Calculated properties

1. Ti2CrNiRh2Al2 [P-4m2]: DFT (r2SCAN) relative change in magnetic moment per unit volumetric strain, (dM/M)/(dV/V) 2.36, bulk modulus (K) 173 GPa
2. orthorhombic Ge2Sn5C [Pmm2]: DFT-PBEsol (remark: without LO-TO splitting) highest optical phonon frequency at Γ 525 cm^-1
3. Tl2PaI2Cl4 [C2/m]: r2SCAN+rVV10 Js 0.036 T
4. BL TaFeSe3: r2SCAN+rVV10 (remark: this method failed a lab check: work of separation) interlayer separation energy 0.315 J/m²